formula  symmetry  system  functional  WF [eV]
(11-20) K2BaBi3O9 surface  P-3m1  -  r²SCAN  5.97
(111) Pt2Ga3Si surface  Pn-3m  -  r²SCAN  4.45
(10-11) NiAs-type chromium(II) selenide surface  -  terminated by a half layer of Cr, with Se beneath  r²SCAN  4.02
Mg4In2N  I41/amd  (001) surface  r²SCAN  4.03